Computed values

tetragonal ordered PtSe$_{0.25}$S$_{0.75}$ (P-4m2) by HSE06 with spin–orbit coupling -> undoped Seebeck coefficient (a, 900 K) -45 μV/K, undoped Seebeck coefficient (c, 900 K) -555 μV/K
Cd4Te3Se (R3m), (10-116) surface, ending in Cd4Te3Se over Cd4Te3Se, from the bulk band edges by r²SCAN+rVV10 -> surface ionization energy 5.49 eV
tetragonal La$_{10}$Ga$_{5}$Cl$_{4}$ (I4/mcm) by r²SCAN+rVV10 (remark: metallic, and in good metals electrons carry most of the heat) -> bulk over shear modulus 2.27, longitudinal sound speed 3.55 km/s, transverse sound speed 1.87 km/s, mean sound speed 2.09 km/s, Debye temperature 207 K, minimum lattice thermal conductivity 0.45 W/(m K)
C7H9N3O4 (P-1) by r²SCAN+rVV10 -> energy of formation -0.35 eV per atom
Tm2GeO5 (Pnma) by r2SCAN -> shear modulus 86 GPa, Young's modulus 220 GPa
monoclinic Sr$_{8}$PtSi$_{2}$O$_{14}$ (C2), holes by r²SCAN with spin–orbit coupling (remark: The holes are so heavy that they may hop rather than move in bands, which the calculation assumes) -> Seebeck coefficient at 600 K (doping 1e+18 per cm³) 738 μV/K, Seebeck coefficient at 600 K (doping 1e+19 per cm³) 539 μV/K, Seebeck coefficient at 600 K (doping 1e+20 per cm³) 340 μV/K, Seebeck coefficient at 600 K (doping 1e+21 per cm³) 126 μV/K
hexagonal Mg$_{3}$Rh$_{3}$Ga$_{2}$B (P-62m) by r2SCAN -> field gradient Vzz (Ga) 11.8 ×10²¹ V/m², field gradient's asymmetry (Ga) 0.00, quadrupole coupling size (Ga) 48.9 MHz, highest NQR line (Ga) 24.4 MHz, field gradient Vzz (B) -0.52 ×10²¹ V/m², field gradient's asymmetry (B) 0.00
monoclinic Ba$_{3}$IrO$_{6}$ (C2/m) by r2SCAN (remark: has imaginary modes) -> most imaginary phonon frequency -20 cm-1, highest phonon frequency 723 cm-1